DFT results

[DFT-PBEsol] Al2 Ga2 Mn3 in C2/m: current-weighted MFP at 300 K = 4.1 nm, magnitude of the current spin polarization = 0.0 %
[DFT-PBEsol] Ni3 Pt4 Zn1 in I4/mmm: current-weighted MFP at 300 K = 14 nm, transport spin polarization P (majority minus minority) = 55 %